Computed values

orthorhombic Ca₃Sn₂O₇ [Cmc2₁] was studied in harmonic phonons in HSE06 (as a correction to r2SCAN's), where its average phonon frequency (HSE06) equals 331 1/cm, its HSE06 zero-point energy equals 61.6 meV/atom, its HSE06-calculated lowest vibrational frequency among modes that double the unit cell (negative for an unstable mode) equals 56 1/cm, its upper limit of the phonon spectrum calculated with HSE06 equals 724 1/cm, its one-dimensional root-mean-square displacement of oxygen at 0 K (HSE06) equals 0.057 Å and its average O force constant calculated with the HSE06 hybrid functional equals 185 N/m.